Simulation summary

formula  space group  functional  remark  result
Pd6PtCu5  Cmmm  DFT-r2SCAN  -  unit cell volume (24 atoms) 326.6 Å³
monoclinic Pb6 S3 Se1 Te2  C2/m  rev-vdW-DF2  -  unit cell volume 738.0 Å³; number of formula units Z 2
orthorhombic F1 O2 V1  Imma  GAM  -  unit cell volume (16 atoms) 206.8 Å³; volume per atom 12.93 Å³
tetragonal Ga3 Ir4 La2 Sn1  P-4m2  DFT-r2SCAN  -  unit cell volume (10 atoms) 196.8 Å³
GeTiO3  P4mm  DFT-PBEsol  -  unit cell volume (5 atoms) 61.67 Å³
rhombohedral Ge3 Si1  R3m  DFT-PBEsol  -  unit cell volume (hexagonal axes) 264.2 Å³; number of formula units Z 3
tetragonal Si1 Te1 Ti1  P4/nmm  vdW-DF3-opt2  doubtful: it relaxed to a cell whose proportions differ from the given one's by over 8%  unit cell volume (Z = 2) 119.3 Å³
Mg3SbO  Pm-3m  r²SCAN+rVV10  -  unit cell volume 84.15 Å³; number of atoms in the cell 5
Rh2S3  R-3c  r²SCAN+rVV10  -  unit cell volume (hexagonal axes, 30 atoms) 485.4 Å³
LiY  P63/mmc  DFT-r2SCAN  -  unit cell volume 208.2 Å³; number of formula units Z 4; volume per atom 26.03 Å³
hexagonal Ag3 Hg2 Y3  P-62m  r²SCAN+rVV10  -  unit cell volume 187.0 Å³; number of formula units Z 1; volume per atom 23.38 Å³
TiAg5  P-62m  DFT-HSE06  -  unit cell volume (6 atoms) 103.7 Å³
GdFe2H6  F-43m  DFT-r2SCAN  -  unit cell volume (36 atoms) 289.4 Å³
L10 VPt  -  r²SCAN+SOC  -  unit cell volume 27.93 Å³; number of atoms in the cell 2
orthorhombic Cr1 Nb1 Te4  Cmmm  DFT-PBEsol  -  unit cell volume (12 atoms) 319.8 Å³
Ag3Sn4  Amm2  DFT-PBEsol  -  unit cell volume (14 atoms) 310.9 Å³; volume per atom 22.21 Å³
tetragonal Fe2 Ge1  I4/mmm  DFT-r2SCAN  -  unit cell volume (Z = 2) 76.14 Å³
Lu3Bi3Al2N  Fmm2  DFT-HSE06  -  unit cell volume 948.1 Å³; number of formula units Z 4
NbVCu4  C2/m  BEEF-vdW  -  unit cell volume 161.3 Å³; number of formula units Z 2
Ag2Zn2W2O9  P-3c1  DFT-HSE06  -  unit cell volume (30 atoms) 377.4 Å³
YZr7  Immm  DFT-r2SCAN  -  unit cell volume 392.6 Å³; number of formula units Z 2
CsLuTe2  R-3m  r²SCAN+rVV10  -  unit cell volume (hexagonal axes) 449.3 Å³; number of formula units Z 3; volume per atom 37.44 Å³
monoclinic HfO2  P21/c  DFT-PBE  -  unit cell volume (12 atoms) 142.1 Å³
rhombohedral Al2 Ge1 Si1 Te6  R3  r²SCAN+rVV10  -  unit cell volume (hexagonal axes) 877.5 Å³; number of formula units Z 3
cubic Lu2 O7 Sn2  Fd-3m  PET-MAD-S 1.6 (machine-learned potential)  -  unit cell volume (Z = 8) 1094 Å³
Tl2PbS2  R-3m  r²SCAN+rVV10  -  unit cell volume (hexagonal axes) 426.9 Å³; number of atoms in the cell 15
cubic La6 Ni1 Sn2  Fm-3m  PET-OMat-S (machine-learned potential)  -  unit cell volume 1129 Å³; number of atoms in the cell 36; volume per atom 31.37 Å³
orthorhombic Co3 Fe2 Mn1 Ni6  Pmm2  PET-OMat-S (machine-learned potential)  -  unit cell volume 132.9 Å³; number of formula units Z 1
triclinic As1 Cd1 I1 Mg3 Se2  P1  DFT-r2SCAN  -  unit cell volume (Z = 1) 233.5 Å³
monoclinic Ag1 Pt5  Pm  PET-MAD-S 1.6 (machine-learned potential)  doubtful  unit cell volume (6 atoms) 95.01 Å³
orthorhombic Hg1 Mg4 S3 Se2  Imm2  DFT-r2SCAN  -  unit cell volume 493.0 Å³; number of atoms in the cell 20
W2Mo2TeS3Se4  Pm  PBE+D3(BJ)  -  unit cell volume 232.2 Å³; number of formula units Z 1; volume per atom 19.35 Å³